Calculated properties

According to rev-vdW-DF2, tetragonal Ni2Ag3 in I4/mmm, #139 has a net magnetic moment μ of 0.18 Bohr magnetons per atom.
According to DFT (r2SCAN), triclinic BaY2Mg2C3 in P-1, #2 (remark: the magnetic order is undecided) has a net magnetic moment μ of 0.01 Bohr magnetons per atom.
At the DFT (r2SCAN) level, monoclinic Hf2ZrO in Cc, #9 shows a net magnetic moment μ of 0.00 Bohr magnetons per atom.
According to WC, tetragonal NpPd2Si2 in I4/mmm, #139 (remark: not the ground state) has a net magnetic moment μ of 0.75 Bohr magnetons per atom.
At the DFT (r2SCAN) level, cubic cobalt metal in Im-3m, #229 shows a net magnetic moment μ of 1.92 Bohr magnetons per atom. Measurements on it find a saturation moment per atom of 1.41 μB (bcc).
According to DFT (r2SCAN), AlZrTaO6 in P42nm has a net magnetic moment μ of 0.00 Bohr magnetons per atom.
According to DFT (r2SCAN), orthorhombic ZrTi2Ni in Cmcm, #63 has a net magnetic moment μ of 0.00 Bohr magnetons per atom.
At the DFT (r2SCAN) level, Sc3NiN in Cmcm shows a net magnetic moment μ of 0.10 Bohr magnetons per atom.
At the DFT (r2SCAN) level, ε-titanium(II) oxide shows a net magnetic moment μ of 0.00 Bohr magnetons per atom.
According to r2SCAN+rVV10, monoclinic KLiPuBr5 in C2/c, #15 has a net magnetic moment μ of 0.62 Bohr magnetons per atom.
At the DFT (PBEsol) level, trigonal LiPtGa in P-3m1, #164 shows a net magnetic moment μ of 0.00 Bohr magnetons per atom.
At the LDA+U level, tetragonal LaNd2SnO in P4/mmm, #123 (+1% biaxial strain in the (001) plane) shows a net magnetic moment μ of 1.40 Bohr magnetons per atom.